Simulation summary

Formula, Symmetry, Theory, Result
Er2Ni2Pb, No. 65, DFT-r2SCAN, states at Fermi level with spin-orbit coupling 0.56 per eV per atom
Ba3Au8Sn3, No. 12, DFT-r2SCAN, states at Fermi level with spin-orbit coupling 0.42 per eV per atom
La8AuAl2, No. 12, DFT-r2SCAN, states at Fermi level with spin-orbit coupling 0.84 per eV per atom
MoInSn, Fddd, DFT-r2SCAN, states at Fermi level with spin-orbit coupling 0.49 per eV per atom
Rb3Sn4Cl12, Im-3, r2SCAN+rVV10, states at Fermi level with spin-orbit coupling 0.14 per eV per atom
W4Pt5Cu, No. 123, DFT-r2SCAN, states at Fermi level with spin-orbit coupling 0.57 per eV per atom; cohesive energy with spin-orbit coupling 6.19 eV/atom
Fe2Pt8Ga, No. 12, DFT-r2SCAN, states at Fermi level with spin-orbit coupling 0.66 per eV per atom
α-AuSe, C2/m, r2SCAN+rVV10, states at Fermi level with spin-orbit coupling 0.10 per eV per atom
Pd12GaSn3, P4/mmm, DFT-r2SCAN, states at Fermi level with spin-orbit coupling 0.58 per eV per atom
MgPt12In3, No. 123, DFT-r2SCAN, states at Fermi level with spin-orbit coupling 0.80 per eV per atom
Sc2BiSb, No. 194, r2SCAN+rVV10, states at Fermi level with spin-orbit coupling 0.21 per eV per atom
SrTeSe2, No. 6, r2SCAN+rVV10, states at Fermi level with spin-orbit coupling 0.20 per eV per atom
Ti2MoPt, No. 123, DFT-r2SCAN, states at Fermi level with spin-orbit coupling 0.51 per eV per atom
BaIr3Ge2, P6/mmm, DFT-r2SCAN, states at Fermi level with spin-orbit coupling 0.30 per eV per atom
SrHfBi3, No. 57, r2SCAN+rVV10, states at Fermi level with spin-orbit coupling 0.52 per eV per atom
ScPt2Zn, No. 139, DFT-r2SCAN, states at Fermi level with spin-orbit coupling 0.29 per eV per atom; cohesive energy with spin-orbit coupling 4.96 eV/atom
Ca2MnPt3, No. 166, DFT-r2SCAN, states at Fermi level with spin-orbit coupling 0.45 per eV per atom; cohesive energy with spin-orbit coupling 4.73 eV/atom
HfNi6Al, P4/mmm, DFT-r2SCAN, states at Fermi level with spin-orbit coupling 0.52 per eV per atom; cohesive energy with spin-orbit coupling 5.08 eV/atom
IrCu2Zn8, No. 71, DFT-r2SCAN, states at Fermi level with spin-orbit coupling 0.25 per eV per atom; cohesive energy with spin-orbit coupling 2.50 eV/atom
Y3Ir2PdAl3, No. 189, DFT-r2SCAN, states at Fermi level with spin-orbit coupling 0.55 per eV per atom
Ba2PtSbN, No. 123, r2SCAN+rVV10, states at Fermi level with spin-orbit coupling 0.26 per eV per atom
VRuPt3, No. 12, DFT-r2SCAN, states at Fermi level with spin-orbit coupling 0.82 per eV per atom; cohesive energy with spin-orbit coupling 5.55 eV/atom
SrCaSn2P2, P4mm, r2SCAN+rVV10, states at Fermi level with spin-orbit coupling 0.25 per eV per atom
In4SbS8, No. 8, r2SCAN+rVV10, states at Fermi level with spin-orbit coupling 0.04 per eV per atom
UPuRuPd, F-43m, DFT-r2SCAN, states at Fermi level with spin-orbit coupling 0.57 per eV per atom
Ta3W2Pd, No. 123, DFT-r2SCAN, states at Fermi level with spin-orbit coupling 0.79 per eV per atom
Ga3Bi2, No. 167, r2SCAN+rVV10, states at Fermi level with spin-orbit coupling 0.29 per eV per atom
Y3Mg3PdCuAu, No. 174, DFT-r2SCAN, states at Fermi level with spin-orbit coupling 0.75 per eV per atom
Cr7Te8, No. 12, DFT-r2SCAN, states at Fermi level with spin-orbit coupling 0.33 per eV per atom
Cs2PaW3O12, No. 166, DFT-r2SCAN, states at Fermi level with spin-orbit coupling 0.35 per eV per atom
Pd6CuSn, No. 123, DFT-r2SCAN, states at Fermi level with spin-orbit coupling 0.78 per eV per atom
Mg2Pd2Bi, P4/mbm, DFT-r2SCAN, states at Fermi level with spin-orbit coupling 0.42 per eV per atom